crystal, space group, functional, remark, result
double perovskite strontium aluminum tantalate, "Fm3̄m, no. 225", PBEsol, -, unit cell volume 466.9 Å³; number of formula units Z 4; volume per atom 11.67 Å³
Al₁₀TaNb, "P312, no. 149", PET-OMat-S (machine-learned potential), -, unit cell volume 195.7 Å³; number of formula units Z 1
InFeVBr6, P312, PBEsol, not the ground state, unit cell volume (Z = 1) 257.8 Å³; volume per atom 28.65 Å³
InSi6, R3, r²SCAN, -, unit cell volume (hexagonal axes) 3375 Å³; number of atoms in the cell 147
Ga₄PAsSb₂, "Pmm2, no. 25", HISS+SOC, -, unit cell volume 196.7 Å³; number of formula units Z 1; volume per atom 24.59 Å³
HgCa₃N, "Pm3̄m, no. 221", PBEsol, -, unit cell volume (5 atoms) 113.5 Å³; volume per atom 22.69 Å³
InBr, Cmcm, PBE, -, unit cell volume (Z = 4) 273.6 Å³
potassium gadolinium tungstate, "C2/c, no. 15", r²SCAN+U, -, unit cell volume (48 atoms) 644.2 Å³